DFT results

Calculations on VSiW (I4mm, No. 107) with SCAN+rVV10 yield a mean density of states in a window of roughly ±0.2 eV centred on EF of 0.802 states/eV per atom and an average Fermi velocity of 3.880 10⁵ m/s.
Calculations on Hf5Rh2In4 (Pbam, No. 55) with r²SCAN yield a Vzz(Rh) of 9.06 ×10²¹ V/m² and a ηQ(Rh) of 0.40.
With r2SCAN + SOC, we obtain for electrons in TlBS2 (R-3m, No. 166) a Seebeck coefficient S at T = 900 K and doping concentration 1e+18 cm⁻³ of -678 uV/K, a Seebeck coefficient S at T = 900 K and doping concentration 1e+19 cm⁻³ of -479 uV/K, a Seebeck coefficient S at T = 900 K and doping concentration 1e+20 cm⁻³ of -280 uV/K and a Seebeck coefficient S at T = 900 K and doping concentration 1e+21 cm⁻³ of -81 uV/K.
With LDA, we obtain for a neutral antimony-on-aluminum antisite defect (next to 2 As and 2 Sb) in InAl3As3Sb (P1, No. 1) (32-atom cell, chemical potentials of the pure elements) (remark: doubtful: it includes the strain energy of another functional's geometry) a defect formation enthalpy ΔHf of 2.1 eV.